Computed values

Calculations on Sr$_{4}$Rh in Cmce with DFT-r2SCAN yield an electron phonon coupling lambda of 0.12, a three lowest branches share of lambda of 19 %, a superconducting temperature of 0.00 K, a superconducting temperature anisotropic of 0.00 K, a Sommerfeld coefficient with phonon enhancement of 9.0 mJ/(K² mol of formula units) and a states of both spins at Fermi level of 0.68 per eV per atom.